With r2SCAN, we obtain for the (010) surface of ErPt (space group Cmcm) a surface formation energy of 1.19 J/m^2.